Computed values

V2MnFe in No. 225 / DFT-r2SCAN / L* value: 76 / colour parameter a*: 0.00 / color parameter b*: 1 / CIELAB chroma C*: 1
Ca3Cu6Ga5 in No. 71 / DFT-r2SCAN / L* value: 83 / colour parameter a*: -3 / color parameter b*: 8 / CIELAB chroma C*: 9
Ba3Rh2Ga4 in No. 12 / DFT-r2SCAN / L* value: 76 / colour parameter a*: -1 / color parameter b*: 0.00 / CIELAB chroma C*: 1
Ca2PtZn7 in No. 115 / DFT-r2SCAN / L* value: 91 / colour parameter a*: -1 / color parameter b*: 9 / CIELAB chroma C*: 9
YRhPtAu in No. 47 / DFT-r2SCAN / L* value: 79 / colour parameter a*: -2 / color parameter b*: 1 / CIELAB chroma C*: 2
AgHf4Te8 in No. 216 / r2SCAN+rVV10 / L* value: 67 / colour parameter a*: 5 / color parameter b*: 8 / CIELAB chroma C*: 9
ordered Zr2Se2.5S0.5 in No. 12 / DFT-r2SCAN / L* value: 74 / colour parameter a*: 1 / color parameter b*: 8 / CIELAB chroma C*: 8
Y2Pt3AuSn4 in P-4m2 / DFT-r2SCAN / L* value: 75 / colour parameter a*: 1 / color parameter b*: 3 / CIELAB chroma C*: 3
Mg3Ir3Ga2 in No. 71 / DFT-r2SCAN / L* value: 77 / colour parameter a*: 0.00 / color parameter b*: 4 / CIELAB chroma C*: 4
Ba2Mg15In2 in R-3m / DFT-r2SCAN / L* value: 91 / colour parameter a*: 0.00 / color parameter b*: 0.00 / CIELAB chroma C*: 0.00
ScAuSi in P63mc / DFT-r2SCAN / L* value: 78 / colour parameter a*: -1 / color parameter b*: -2 / CIELAB chroma C*: 2
Y2TiIr4Ge3 in No. 115 / DFT-r2SCAN / L* value: 73 / colour parameter a*: -1 / color parameter b*: -2 / CIELAB chroma C*: 2
CaCuMg6O8 in No. 123 / r2SCAN+U / L* value: 33 / colour parameter a*: 0.00 / color parameter b*: -4 / CIELAB chroma C*: 4
BaAuP in No. 194 / r2SCAN+rVV10 / L* value: 72 / colour parameter a*: -7 / color parameter b*: 7 / CIELAB chroma C*: 10
HfP2 (hafnium diphosphide) in No. 62 / DFT-r2SCAN / L* value: 74 / colour parameter a*: 0.00 / color parameter b*: -2 / CIELAB chroma C*: 2
TaNbRu in No. 156 / DFT-r2SCAN / L* value: 85 / colour parameter a*: 0.00 / color parameter b*: 2 / CIELAB chroma C*: 2
TiRu4Si3 in No. 47 / DFT-r2SCAN / L* value: 75 / colour parameter a*: 0.00 / color parameter b*: -1 / CIELAB chroma C*: 1
Y6RuS4 in No. 63 / DFT-r2SCAN / L* value: 70 / colour parameter a*: 2 / color parameter b*: 6 / CIELAB chroma C*: 7
Zr4RuRh3 in P4/mmm / DFT-r2SCAN / L* value: 71 / colour parameter a*: 7 / color parameter b*: 3 / CIELAB chroma C*: 8
SrPd2InSi in No. 129 / DFT-r2SCAN / L* value: 86 / colour parameter a*: -2 / color parameter b*: 17 / CIELAB chroma C*: 17
Zr2TaIn in No. 123 / DFT-r2SCAN / L* value: 75 / colour parameter a*: 3 / color parameter b*: -4 / CIELAB chroma C*: 5
Th2FeB10 in Pbam / DFT-r2SCAN / L* value: 69 / colour parameter a*: -1 / color parameter b*: 1 / CIELAB chroma C*: 1
C11b molybdenum disilicide / DFT-r2SCAN / L* value: 74 / colour parameter a*: 0.00 / color parameter b*: -6 / CIELAB chroma C*: 6
Mn4GaAlC2 in P-6m2 / DFT-r2SCAN / L* value: 79 / colour parameter a*: -4 / color parameter b*: 8 / CIELAB chroma C*: 8